Calculated properties

Q: What does RPBE give for the (001) surface of Ce2CoCuGe4 [Amm2] (remark: on the first side of (001), C next to Ce and Ge, O to Ce)?
A: The RPBE energy barrier for dissociative chemisorption of CO2(g) is 0.414 eV.